Calculated properties

With DFT-PBE, we obtain for HfGeO$_4$ (space group I4$_1$md, no. 109) a cell volume V (24 atoms) of 273.1 Å³ and a volume per atom of 11.38 Å³.

Calculations on GeSi$_3$C$_4$ (space group P$\bar{4}$m2, no. 115) with DFT (LDA) yield a unit cell volume (8 atoms) of 83.99 Å³.

With DFT-r2SCAN, we obtain for LiH$_3$F$_3$(PF$_6$) (space group R3, no. 146) a unit cell volume (hexagonal axes, 42 atoms) of 457.4 Å³ and a volume per atom of 10.89 Å³.

With DFT-r2SCAN, we obtain for CaNi$_4$In$_2$ (space group I4/mcm, no. 140) a unit cell volume of 459.2 Å³, a number of formula units Z of 4 and a volume per atom of 16.40 Å³.

Calculations on RbGaCrO$_4$ (space group Imm2, no. 44) with PBE+U yield a unit cell volume of 506.5 Å³, a number of atoms in the cell of 28 and a volume per atom of 18.09 Å³.

Calculations on SnPbZn$_2$SeTe$_3$ (space group Pm, no. 6) with DFT-HSE06 yield a volume of the conventional unit cell of 251.3 Å³ and a number of formula units Z of 1.

Calculations on ZnZr$_2$N (space group R$\bar{3}$m, no. 166) with DFT (LDA) yield a unit-cell volume (hexagonal axes, 12 atoms) of 184.4 Å³.

Calculations on HfTaWMo (space group Pmmm) with vdW-DF2 yield a unit cell volume (Z = 1) of 74.79 Å³.

With DFT-PBEsol, we obtain for MgY2Cu (space group P4/mmm) a unit cell volume of 94.16 Å³, a number of formula units Z of 1 and a volume per atom of 23.54 Å³.

Calculations on ZrSi (space group Cmcm) with DFT (LDA) yield a cell volume of 157.3 Å³ and a number of formula units Z of 4.

Calculations on BaIn (space group Pm-3m) with DFT-PBEsol yield a cell volume of 73.81 Å³ and a number of formula units Z of 1.

With r²SCAN+U+rVV10, we obtain for Cu5CdSi8O20(OH)4 (space group P1) a volume of the unit cell (Z = 1) of 457.8 Å³.

Calculations on Sr$_2$HfZrO$_6$ (space group C2/m, no. 12) with SevenNet-l3i5 (machine-learned potential) yield a conventional cell volume of 283.0 Å³ and a number of formula units Z of 2.

Calculations on InHgGaF6 (space group P312) with DFT-PBEsol yield a unit cell volume (Z = 1) of 153.3 Å³.

Calculations on CsSn$_2$I$_5$ (space group I4/mcm, no. 140) with r²SCAN+rVV10 yield a unit cell volume of 1297 Å³ and a number of formula units Z of 4.

With DFT-r2SCAN, we obtain for FeBeSi$_2$ (space group I$\bar{4}$m2, no. 119) a conventional cell volume (Z = 2) of 91.76 Å³ and a volume per atom of 11.47 Å³.